Zr2SiSb3 in P-4m2 / DFT (r2SCAN) / CIE L* 80 / a* (CIELAB colour) -3 / CIELAB b* 3 / CIE 1976 a,b chroma 4
Al3 Cu1 Ir2 Sc3 in P-62m / DFT (r2SCAN) / CIE L* 79 / a* (CIELAB colour) 5 / CIELAB b* -1 / CIE 1976 a,b chroma 6
B7 Ru1 Ta3 in Cmcm / DFT (r2SCAN) / CIE L* 83 / a* (CIELAB colour) -1 / CIELAB b* 6 / CIE 1976 a,b chroma 6
Cd2OS in P3m1 / DFT (r2SCAN) / CIE L* 48 / a* (CIELAB colour) 0.00 / CIELAB b* 0.00 / CIE 1976 a,b chroma 0.00
Au3 Cu12 Ga1 in P4/mmm / DFT (r2SCAN) / CIE L* 85 / a* (CIELAB colour) 2 / CIELAB b* 11 / CIE 1976 a,b chroma 11
Fe1 Mn2 Rh1 in I-4m2 / DFT (r2SCAN) / CIE L* 79 / a* (CIELAB colour) 1 / CIELAB b* 0.00 / CIE 1976 a,b chroma 1
La2 Se4 Y1 in Cmcm / r2SCAN+rVV10 / CIE L* 52 / a* (CIELAB colour) 1 / CIELAB b* -6 / CIE 1976 a,b chroma 6
C2 Ga1 Se1 Ti4 in P-6m2 / DFT (r2SCAN) / CIE L* 75 / a* (CIELAB colour) 0.00 / CIELAB b* 6 / CIE 1976 a,b chroma 6
Hf3 In5 in Cmmm / DFT (r2SCAN) / CIE L* 79 / a* (CIELAB colour) -1 / CIELAB b* -1 / CIE 1976 a,b chroma 1
B1 Pt3 Sm1 in P4mm / DFT (r2SCAN) / CIE L* 82 / a* (CIELAB colour) 3 / CIELAB b* 3 / CIE 1976 a,b chroma 4
Nb1 Ni8 Sc3 in R3m / DFT (r2SCAN) / CIE L* 84 / a* (CIELAB colour) 4 / CIELAB b* 7 / CIE 1976 a,b chroma 8
As1 Pd8 Sc2 in P4/mmm / DFT (r2SCAN) / CIE L* 81 / a* (CIELAB colour) 1 / CIELAB b* -1 / CIE 1976 a,b chroma 1
Ni4 Ta1 Zn3 in P4/mmm / DFT (r2SCAN) / CIE L* 80 / a* (CIELAB colour) -1 / CIELAB b* 9 / CIE 1976 a,b chroma 9
Co3 Rh3 V2 in Pmmm / DFT (r2SCAN) / CIE L* 86 / a* (CIELAB colour) -1 / CIELAB b* 0.00 / CIE 1976 a,b chroma 1
AcPaPt2Ge2 in P-3m1 / DFT (r2SCAN) / CIE L* 74 / a* (CIELAB colour) 4 / CIELAB b* 6 / CIE 1976 a,b chroma 7
Cu1 Hf1 Zr1 in P4/mmm / DFT (r2SCAN) / CIE L* 78 / a* (CIELAB colour) 3 / CIELAB b* -7 / CIE 1976 a,b chroma 7
Er1 Ge1 Rh1 in Pnma / DFT (r2SCAN) / CIE L* 73 / a* (CIELAB colour) -4 / CIELAB b* 2 / CIE 1976 a,b chroma 5
F9 K3 Zn2 in P-3m1 / DFT (r2SCAN) / CIE L* 19 / a* (CIELAB colour) 22 / CIELAB b* -5 / CIE 1976 a,b chroma 23
Al1 Mo1 V4 in P4/mmm / DFT (r2SCAN) / CIE L* 81 / a* (CIELAB colour) 2 / CIELAB b* 6 / CIE 1976 a,b chroma 6
Be12 Co1 in I4/mmm / DFT (r2SCAN) / CIE L* 74 / a* (CIELAB colour) 2 / CIELAB b* -3 / CIE 1976 a,b chroma 3
Y5Sc4Rh4 in I4/m / DFT (r2SCAN) / CIE L* 74 / a* (CIELAB colour) 3 / CIELAB b* -3 / CIE 1976 a,b chroma 4
Ag1 In2 Zn2 in C2/c / DFT (r2SCAN) / CIE L* 92 / a* (CIELAB colour) -1 / CIELAB b* 0.00 / CIE 1976 a,b chroma 1
As1 Cu1 Pd1 in I4mm / DFT (r2SCAN) / CIE L* 78 / a* (CIELAB colour) 0.00 / CIELAB b* -1 / CIE 1976 a,b chroma 1
Co1 Ir1 V2 in P4/mmm / DFT (r2SCAN) / CIE L* 85 / a* (CIELAB colour) 0.00 / CIELAB b* 1 / CIE 1976 a,b chroma 1